First-principles data

SrMg₂SnSi (I4mm, tetragonal) by DFT-LDA → volume of the unit cell (Z = 2) 240.8 Å³
Sr₃GaNbO₇ (I4mm, tetragonal) by DFT (PBEsol) → unit cell volume (Z = 2) 321.0 Å³
MgLaAgSi₂ (F222, orthorhombic) by DFT (PBEsol) → volume of the unit cell (Z = 4) 395.6 Å³
CeU₃B₃C₅ (Pmm2, orthorhombic) by r2SCAN meta-GGA → unit-cell volume (12 atoms) 143.4 Å³
AlIn₃ (P6₃/mmc, hexagonal) by PET-MAD-S 1.6 (machine-learned potential) → cell volume 188.3 Å³, number of formula units Z 2, volume per atom 23.54 Å³
Heusler Ru₂FeSn by DFT (PBEsol) → unit cell volume 232.5 Å³, number of atoms in the cell 16
Nb₆IrPt (Pm3̄, cubic) by DFT (PBEsol) → unit cell volume 134.0 Å³, number of atoms in the cell 8, volume per atom 16.75 Å³
Ba₅Nb₄O₁₅ (P3̄m1, trigonal) by B3LYP → unit cell volume 355.4 Å³, number of atoms in the cell 24
CdAl₂Te₄ (P4/nbm, tetragonal) by r2SCAN meta-GGA → conventional cell volume (14 atoms) 435.2 Å³, volume per atom 31.08 Å³
VMoN₂ (P3̄m1, trigonal) by DFT (PBE) → conventional cell volume (4 atoms) 37.60 Å³
HfPt6Sn (P4/mmm) by r2SCAN meta-GGA → volume of the unit cell 129.7 Å³, number of atoms in the cell 8
CsRbY2Se4 (P-6m2) by DFT (PBEsol) → volume of the unit cell 242.6 Å³, number of atoms in the cell 8
SiP2O7 (P63/m) by r2SCAN meta-GGA → volume of the conventional unit cell (Z = 2) 232.0 Å³
YTiN₂ (R3̄m, rhombohedral) by DFT (PBEsol) → unit-cell volume (hexagonal axes, 12 atoms) 137.5 Å³
V4Ru5Cu (P4/mmm) by r2SCAN meta-GGA → conventional cell volume (Z = 1) 132.3 Å³
CoS2 (Pa-3) by r2SCAN meta-GGA → unit cell volume 168.8 Å³, number of formula units Z 4